At the HSE06 level, a pair made of Ga incorporated on the Ti sublattice and Ga incorporated on the Ti sublattice (Ga_Ti–Ga_Ti) in rutile O2Ti (remark: sensitive to the host's soft mode; Ga_Ti–Ga_Ti can rearrange into a lower defect) shows a net spin moment at charge 0 of 0 Bohr magnetons and a net spin moment at charge -2 of 0 Bohr magnetons.

According to r2SCAN shifted to the HSE06 gap, BiO6Y3 (space group Cmc21) has an index of refraction along a at a wavelength of 589 nm of 2.21, an index of refraction for b-polarized light (589 nm) of 2.27 and an index of refraction for c-polarized light (589 nm) of 2.29.

At the r²SCAN level, Al4CuRu3 (space group Pmmm) shows an optical reflectivity R at 450 nm of 42 %, an optical reflectivity R at 550 nm of 52 %, an optical reflectivity R at 633 nm of 49 % and an optical reflectivity R at 650 nm of 48 %.

At the r2SCAN+U level, Bi2Cu(SeO3)4 (space group P21/c) shows a saturation magnetisation μ_0M_s of 0.040 T.

According to HSE06 + spin-orbit coupling, holes in LiSr2SiO4F (space group P21/m) has a Seebeck coefficient at 900 K and a carrier concentration of 1e+18 cm⁻³ of 807 uV/K, a Seebeck coefficient at 900 K and a carrier concentration of 1e+19 cm⁻³ of 609 uV/K, a Seebeck coefficient at 900 K and a carrier concentration of 1e+20 cm⁻³ of 411 uV/K and a Seebeck coefficient at 900 K and a carrier concentration of 1e+21 cm⁻³ of 219 uV/K.

At the r²SCAN level, Ag5Sn (space group R32) (+3.6% biaxial strain in the (10-10) plane, other dimensions held) (remark: without LO-TO splitting) shows a maximum zone-center phonon frequency (no LO-TO splitting) of 122 cm-1.

At the r²SCAN level, a SrZn5(10-11) slab (space group P6/mmm) (terminated by Zn over Zn and Zn) shows a work function Φ of 4.21 eV.

According to MN15-L, B2CoPd (space group Pmc21) (1 + 1 superlattice) has a density of states within about 0.4 eV of the Fermi energy of 0.462 states/eV per atom.

According to r2SCAN+D3(BJ), Mg6O8Ti (space group Fm-3m) (remark: without LO-TO splitting) has a maximum zone-center phonon frequency (no LO-TO splitting) of 676 cm-1.

According to HSE06, O2Pb2RaTe (space group P21/m) has a calculated band gap E_g of 2.16 eV.

According to r²SCAN, Au3Pd2Sn8 (space group P2/m) has a shear modulus of 21.2 GPa, an elastic modulus of 58.2 GPa, a Poisson's ratio (μ) of 0.37, a crystal density of 9.44 g cm⁻³, a bulk modulus B of 74.7 GPa and a universal elastic anisotropy (A_U) of 2.6.

At the r²SCAN level, MoS6Ta3 (space group P6322) (remark: metallic, and in good metals electrons carry most of the heat) shows a K/μ of 1.40, a longitudinal acoustic velocity of 5.43 km/s, a transverse elastic wave velocity v_t of 3.28 km/s, an average speed of sound of 3.63 km/s, a Debye temperature T_D of 415 K and an amorphous limit of the lattice thermal conductivity of 0.98 W m-1 K-1.

At the r²SCAN level, Zn incorporated on the Cu sublattice (Zn_Cu) in sulvanite-type Cu3Se4V (1 in 12) shows a lattice constant a of 5.611 angstrom, a mean dopant–neighbour distance over the 4 closest atoms of 2.439 angstrom and a relative change in mean atomic volume of 1.435 %.

At the r2SCAN-L level, Au5La (space group P4/mmm) shows a calculated band gap E_g of 0.00 eV.

According to r²SCAN, CoLi8N3 (space group C2/m) has a calculated band gap E_g of 0.46 eV.

According to r²SCAN, Be6OS5 (space group P31m) (remark: without LO-TO splitting) has a maximum zone-center phonon frequency (no LO-TO splitting) of 672 cm-1.

At the r2SCAN+rVV10 level, Li2MgSe4Sn (space group Pmn21) shows an average volume per atom of 25.4 Å^3/atom.

At the r2SCAN+rVV10 level, C16H10Br12 (space group P-1) shows a slope of E_g versus pressure of -58.0 meV/GPa, a calculated volume deformation potential of the band gap a_V of 0.67 eV, a calculated rate of change of the minimum vertical gap with the natural logarithm of volume of 0.67 eV and a bulk modulus B of 11.5 GPa.

According to r²SCAN, CTAS (Al3Ca3O14Si2Ta) has an enthalpy of formation of -3.30 eV/atom.

At the r2SCAN shifted to the HSE06 gap level, AgF6LiPd (space group P-31c) shows a zero-frequency electronic refractive index of 2.19, an electronic dielectric constant of 4.82, a n at 589 nm of 3.26, a zero-frequency electronic birefringence Δn(0) of 0.128, a Δn(589 nm) of 0.458 and a direct absorption edge (α = 1 μm⁻¹) of 2.20 eV.

At the r2SCAN+rVV10 level, Cs3NpS4 (space group Cmmm) shows a calculated E_g^dir of 0.84 eV and a calculated electronic band gap E_g with SOC included of 0.76 eV.

At the r2SCAN+U level, Fe3H6O14RbSe2 (space group R-3m) shows a magnetic moment per atom of 0.19 μB/atom.

At the r²SCAN level, CaAg (space group Cmcm) shows an EPC constant λ of 0.27, a share of the total EPC constant due to the three lowest-frequency phonon branches of 45 %, a superconducting transition temperature of 0.00 K, an anisotropic T_c of 0.00 K, an electronic specific heat coefficient γ including electron-phonon enhancement of 4.1 mJ/(K² mol of formula units) and a N(E_F) for both spins of 0.68 per eV per atom.

At the GAM level, Ga2Al2NAs3 (space group P-4m2) (+1.5% biaxial strain in the (001) plane) shows a median optical transition energy of 4.389 eV.

According to r2SCAN with HSE06 band edges, Sn incorporated on the Sb sublattice (Sn_Sb) in CuPdS3Sb (space group P212121) (in the growth that favours it most) (remark: further charges may be stable) has an E_form (E_F at midgap) of 0.37 eV.

According to WC, Au3Cu (space group Pm-3m) (+2.4% shear strain between [110] and [001]) has a strain energy of 1.074 meV per atom and a τ of 1.041 GPa.

According to HSE06, Be2S3Zn (space group Cc) has a N_v*K* for holes (HSE06) of 1.6, a smallest principal hole effective mass (HSE06) of 0.44 mₑ, a m_h* in the heaviest direction (HSE06) of 1.57 mₑ, a smallest HSE06 direct gap between the top two valence bands near the band edge of 0.01 eV, an assured HSE06 complexity factor for holes of 1.6 and an assured DOS mass m_d* for holes from HSE06 of 1.09 mₑ.

At the r2SCAN+rVV10 with HSE06 band edges level, P63/mmc Zn(0001) on Pnma BaBr2(001) (remark: this method failed a lab check: a barrier's change between two metals on one substrate) shows an n-type barrier height of 2.49 eV and a p-type barrier height of 2.70 eV.

At the r²SCAN level, AlCa12Zn6 (space group Im-3) shows an average volume per atom of 29.9 Å^3/atom.

According to GGA-PBEsol, ordered Zn0.5Cd0.5Br2 (space group P2221) has an enthalpy of formation of -0.97 eV/atom.

According to r²SCAN, TaV2O6 (space group P42/mnm) has a saturation magnetisation μ_0M_s of 0.37 T and a spin polarisation at the Fermi level of 100 %.

According to HSE06, LaAgAsF (space group P4/nmm) has a calculated band gap E_g of 0.46 eV.